Computed values

orthorhombic BaCl₂ by r²SCAN+rVV10 shifted to the HSE06 gap → refractive index na at 589 nm 1.80, index of refraction for b-polarized light (589 nm) 1.80, refractive index n in the crystallographic c direction at λ = 589 nm 1.81; vs expt.: refractive index 1.736 (α), refractive index 1.73 (α, at 589 nm)
PbCuF6 (P-1) by r²SCAN shifted to the HSE06 gap → RI at 589 nm (vibration direction 11° from a) 1.68, principal refractive index at 589 nm (axis inclined 15° to c) 1.70, refractive index for 589 nm light polarised at an angle of 48° to the b-axis 2.06
monoclinic Rb₂U₃TaO₁₂ (C2/m) by r²SCAN+U shifted to the HSE06 gap → RI (589 nm, ⊥ bc plane) 2.01, index of refraction for b-polarized light (589 nm) 2.02, refractive index n in the crystallographic c direction at λ = 589 nm 2.02
monoclinic K₂YPuS₄ (P2/m) by r²SCAN+rVV10 shifted to the HSE06 gap → index of refraction at 589 nm almost perpendicular to the ab-plane 2.13, RI at 589 nm (vibration direction 4° from a) 2.39, index of refraction for b-polarized light (589 nm) 2.44
tetragonal Ca₄BiAsO (I4mm) by r²SCAN shifted to the HSE06 gap with spin–orbit coupling → ordinary refractive index at 589 nm 3.29, refractive index n in the crystallographic c direction at λ = 589 nm 3.14
glauberite (Na₂Ca(SO₄)₂) by r²SCAN shifted to the HSE06 gap → index of refraction at 589 nm almost perpendicular to the ab-plane 1.56, RI at 589 nm (vibration direction 6° from a) 1.58, index of refraction for b-polarized light (589 nm) 1.59; vs expt.: refractive index 1.535 (glauberite, single crystal, at 589 nm, optically anisotropic)
NaSrNb2O6F (I-4m2) by r²SCAN shifted to the HSE06 gap → ordinary refractive index at 589 nm 1.95, refractive index n in the crystallographic c direction at λ = 589 nm 1.91
trigonal NiMn₂O₆ (P3̄1m) by r²SCAN+U+rVV10 shifted to the HSE06 gap → ordinary refractive index at 589 nm 3.08, refractive index n in the crystallographic c direction at λ = 589 nm 2.38
monoclinic CsAlTe₃ (P2₁/c) by r²SCAN+rVV10 shifted to the HSE06 gap → RI at 589 nm (vibration direction 16° from a) 2.47, index of refraction for b-polarized light (589 nm) 2.70, principal refractive index at 589 nm (axis inclined 29° to c) 2.98
InAlSb2 (R3m) by r²SCAN+rVV10 shifted to the HSE06 gap → ordinary refractive index at 589 nm 4.32, refractive index n in the crystallographic c direction at λ = 589 nm 4.38
HoInSe2 (R-3m) by r²SCAN+rVV10 shifted to the HSE06 gap → ordinary refractive index at 589 nm 3.31, refractive index n in the crystallographic c direction at λ = 589 nm 3.67
monoclinic CsLaCuCl₅ (C2/c) by r²SCAN+rVV10 shifted to the HSE06 gap → principal refractive index at 589 nm (axis inclined 27° to c) 1.72, RI at 589 nm (vibration direction 48° from a) 1.78, index of refraction for b-polarized light (589 nm) 1.79